First-principles data

Ag1 Sn1 Sr1 (P6_3/mmc, hexagonal), on the lattice of BaAgSn by DFT-PBEsol (remark: doubtful) -> phonon resistivity ρ_ph parallel to c at T = 300 K 229.5 μΩ-cm